With PBEsol+DMFT, we obtain for Fe5Sn (P-3m1) a largest long-lived d-shell local moment in the paramagnetic state of 2.279 Bohr magnetons and a largest instantaneous d-shell magnetic moment of 2.577 Bohr magnetons.

Calculations on SmCo2Ge2(101) (I4/mmm) (11.0 Å thin film) with PBEsol+DMFT yield a largest long-lived d-shell local moment in the paramagnetic state of 0.361 Bohr magnetons, a largest instantaneous d-shell magnetic moment of 1.432 Bohr magnetons and a mass enhancement factor of 1.367.

With PBEsol+DMFT, we obtain for Pt7Ni (Fm-3m) (+2% biaxial strain in the (001) plane) a largest long-lived d-shell local moment in the paramagnetic state of 0.813 Bohr magnetons and a largest instantaneous d-shell magnetic moment of 1.057 Bohr magnetons.

With PBEsol+DMFT, we obtain for PdPtSn4 (P4/mmm) a largest long-lived d-shell local moment in the paramagnetic state of 0.023 Bohr magnetons, a largest instantaneous d-shell magnetic moment of 0.711 Bohr magnetons and a mass enhancement factor of 1.004.

Calculations on Nb5Fe(100) (Cmmm) (4.5 Å thin film) with PBEsol+DMFT yield a largest long-lived d-shell local moment in the paramagnetic state of 0.249 Bohr magnetons, a largest instantaneous d-shell magnetic moment of 1.794 Bohr magnetons and a mass enhancement factor of 1.175.

With PBEsol+DMFT, we obtain for V2CrB6 (P6/mmm) a largest long-lived d-shell local moment in the paramagnetic state of 0.715 Bohr magnetons, a largest instantaneous d-shell magnetic moment of 2.012 Bohr magnetons and a mass enhancement factor of 1.610.

With PBEsol+DMFT, we obtain for CrRh2 (P63/mmc) (+2% biaxial strain parallel to (11-20)) a largest long-lived d-shell local moment in the paramagnetic state of 0.384 Bohr magnetons, a largest instantaneous d-shell magnetic moment of 2.130 Bohr magnetons and a mass enhancement factor of 1.301.

Calculations on Li3NbS3Te (R3m) ((0001) plane strained biaxially by +2%, remaining dimensions unchanged) with PBEsol+DMFT yield a largest long-lived d-shell local moment in the paramagnetic state of 0.033 Bohr magnetons and a largest instantaneous d-shell magnetic moment of 1.667 Bohr magnetons.

Calculations on Mn2Pt5Co (P3m1) (+1.5% biaxial strain parallel to (0001)) with PBEsol+DMFT yield a largest long-lived d-shell local moment in the paramagnetic state of 3.792 Bohr magnetons and a largest instantaneous d-shell magnetic moment of 3.917 Bohr magnetons.

With PBEsol+DMFT, we obtain for Fe5MnCoNi5 (Cm) a largest long-lived d-shell local moment in the paramagnetic state of 2.516 Bohr magnetons and a largest instantaneous d-shell magnetic moment of 3.038 Bohr magnetons.

With PBEsol+DMFT, we obtain for Co2Ni3 (C2/m) a largest long-lived d-shell local moment in the paramagnetic state of 1.064 Bohr magnetons, a largest instantaneous d-shell magnetic moment of 1.686 Bohr magnetons and a mass enhancement factor of 2.502.

With PBEsol+DMFT, we obtain for CuCr5Se8 (F-43m) ((001) plane strained biaxially by +2.4%, remaining dimensions unchanged) a largest long-lived d-shell local moment in the paramagnetic state of 4.041 Bohr magnetons and a largest instantaneous d-shell magnetic moment of 4.172 Bohr magnetons.

Calculations on Ni4Zn(10-11) (R-3m) (6.5 Å thin film) with PBEsol+DMFT yield a largest long-lived d-shell local moment in the paramagnetic state of 0.706 Bohr magnetons, a largest instantaneous d-shell magnetic moment of 1.038 Bohr magnetons and a mass enhancement factor of 2.873.

Calculations on W3TiC2Si2 (P3m1) with PBEsol+DMFT yield a largest long-lived d-shell local moment in the paramagnetic state of 0.018 Bohr magnetons, a largest instantaneous d-shell magnetic moment of 1.563 Bohr magnetons and a mass enhancement factor of 1.012.

With PBEsol+DMFT, we obtain for ScNiCoIn (F-43m) a largest long-lived d-shell local moment in the paramagnetic state of 0.677 Bohr magnetons, a largest instantaneous d-shell magnetic moment of 1.514 Bohr magnetons and a mass enhancement factor of 2.022.

With PBEsol+DMFT, we obtain for Ba2SrFeO6 (I4/m) a largest long-lived d-shell local moment in the paramagnetic state of 2.672 Bohr magnetons and a largest instantaneous d-shell magnetic moment of 2.970 Bohr magnetons.

Calculations on Ag2CoSnS4 (I-4) (-0.5% biaxial strain parallel to (001)) with PBEsol+DMFT yield a largest long-lived d-shell local moment in the paramagnetic state of 2.775 Bohr magnetons and a largest instantaneous d-shell magnetic moment of 2.831 Bohr magnetons.

With PBEsol+DMFT, we obtain for CoNi3 (P4/nmm) a largest long-lived d-shell local moment in the paramagnetic state of 0.889 Bohr magnetons, a largest instantaneous d-shell magnetic moment of 1.659 Bohr magnetons and a mass enhancement factor of 2.229.

With PBEsol+DMFT, we obtain for Fe4Ga3Ge (R3) a largest long-lived d-shell local moment in the paramagnetic state of 0.990 Bohr magnetons, a largest instantaneous d-shell magnetic moment of 1.954 Bohr magnetons and a mass enhancement factor of 2.265.

Calculations on BaSrFeRuO6 (R-3m) (2/2 superlattice) with PBEsol+DMFT yield a largest long-lived d-shell local moment in the paramagnetic state of 4.628 Bohr magnetons and a largest instantaneous d-shell magnetic moment of 4.665 Bohr magnetons.

Calculations on CoCrP2(010) (P21/m) (6.1 Å thin film) with PBEsol+DMFT yield a largest long-lived d-shell local moment in the paramagnetic state of 1.634 Bohr magnetons and a largest instantaneous d-shell magnetic moment of 2.498 Bohr magnetons.

With PBEsol+DMFT, we obtain for Mn2B2Al MAB phase (Cmmm) a largest long-lived d-shell local moment in the paramagnetic state of 0.454 Bohr magnetons, a largest instantaneous d-shell magnetic moment of 1.858 Bohr magnetons and a mass enhancement factor of 1.613.

With PBEsol+DMFT, we obtain for HfZrNbN2 (R3m) a largest long-lived d-shell local moment in the paramagnetic state of 0.069 Bohr magnetons, a largest instantaneous d-shell magnetic moment of 1.681 Bohr magnetons and a mass enhancement factor of 1.048.

Calculations on Ba2CuO2F2 (I4/mmm) (at 8 GPa) with PBEsol+DMFT (remark: doubtful: the run may have ended in a false, metastable or unconverged electronic or spin state) yield a largest long-lived d-shell local moment in the paramagnetic state of 0.581 Bohr magnetons, a largest instantaneous d-shell magnetic moment of 0.872 Bohr magnetons and a mass enhancement factor of 6.486.

With PBEsol+DMFT, we obtain for Fe6GaGe (P-6m2) (-3% biaxial strain parallel to (0001)) a largest long-lived d-shell local moment in the paramagnetic state of 1.494 Bohr magnetons, a largest instantaneous d-shell magnetic moment of 2.190 Bohr magnetons and a mass enhancement factor of 3.767.

With PBEsol+DMFT, we obtain for a Mo atom occupying a Ge lattice site (Mo_Ge) in MnCo2Ge (Fm-3m) (substitution level 1/8) a largest long-lived d-shell local moment in the paramagnetic state of 3.431 Bohr magnetons and a largest instantaneous d-shell magnetic moment of 3.600 Bohr magnetons.

With PBEsol+DMFT, we obtain for Mn2Cu3 (I4/mmm) (cell parameters taken from Mn2Au3) a largest long-lived d-shell local moment in the paramagnetic state of 3.938 Bohr magnetons and a largest instantaneous d-shell magnetic moment of 4.005 Bohr magnetons.

Calculations on VP (vanadium monophosphide) (I41md) with PBEsol+DMFT yield a largest long-lived d-shell local moment in the paramagnetic state of 0.097 Bohr magnetons, a largest instantaneous d-shell magnetic moment of 1.835 Bohr magnetons and a mass enhancement factor of 1.203.

Calculations on Ti4CrN4 (I4/m) (+2.4% biaxial strain in the (001) plane) with PBEsol+DMFT yield a largest long-lived d-shell local moment in the paramagnetic state of 1.848 Bohr magnetons, a largest instantaneous d-shell magnetic moment of 2.619 Bohr magnetons and a mass enhancement factor of 2.559.

Calculations on Hg3Mn3Se4Te2 (P3m1) with PBEsol+DMFT (remark: not the ground state) yield a largest long-lived d-shell local moment in the paramagnetic state of 4.831 Bohr magnetons and a largest instantaneous d-shell magnetic moment of 4.849 Bohr magnetons.

Calculations on HfFeNi6 (P4/mmm) (uniaxial strain ε = -1% along [001]) with PBEsol+DMFT yield a largest long-lived d-shell local moment in the paramagnetic state of 2.671 Bohr magnetons and a largest instantaneous d-shell magnetic moment of 2.849 Bohr magnetons.

With PBEsol+DMFT, we obtain for NaTlMnH6 (F-43m) (remark: not the ground state) a largest long-lived d-shell local moment in the paramagnetic state of 3.160 Bohr magnetons and a largest instantaneous d-shell magnetic moment of 3.360 Bohr magnetons.